When RuMnTiHf (P4mm) is calculated with r²SCAN, the unit cell volume (Z = 1) is 60.73 Å³. We ran HSE on Pb4BaO5 (P4/n) and found that its cell volume is 467.0 Å³ and its number of atoms in the cell is 20. When PdYSi2 (Cmcm) is calculated with r2SCAN+rVV10, the cell volume V is 284.3 Å³ and the number of atoms in the cell is 16. When TaTi4C5 (I4/mmm) is calculated with DFT-LDA, the unit cell volume (20 atoms) is 199.7 Å³. When K2WO2F4 (C2/m) is calculated with r2SCAN+D3(BJ), the unit cell volume (18 atoms) is 265.8 Å³. When Ga3V2Si (Fdd2) is calculated with SevenNet-0 (machine-learned potential), the cell volume V is 751.6 Å³ and the number of atoms in the cell is 48. When TiCo (Pm-3m) is calculated with GGA-PBEsol, the volume of the conventional unit cell (2 atoms) is 25.33 Å³. When TaGaSeCl4 (C2) is calculated with rVV10, the conventional cell volume is 375.0 Å³ and the number of atoms in the cell is 14. When CdTlPSe (R3m) is calculated with GGA-PBEsol, the volume of the unit cell (hexagonal axes) is 331.9 Å³ and the number of formula units Z is 3. We ran optB88-vdW on Rb4CoAuC4 (P-3m1) and found that its conventional cell volume is 254.1 Å³ and its number of atoms in the cell is 10. When Ta3TiSi4 (Cmc21) is calculated with HSE12s+SOC, the conventional cell volume is 476.8 Å³ and the number of formula units Z is 4. When PtNiHf2 (Pmma) is calculated with r²SCAN, the unit cell volume (Z = 2) is 139.3 Å³.